zircon-type scandium orthoarsenate (space group I4_1/amd, No. 141) by diffusion Monte Carlo on cohesion (with LDA's fixed nodes, against r2SCAN) → DMC correction to E_coh 0.07 eV/atom
monoclinic SbSeSi (space group C2/m, No. 12) by diffusion Monte Carlo on cohesion (with LDA's fixed nodes, against r2SCAN+rVV10) → DMC correction to E_coh -0.15 eV/atom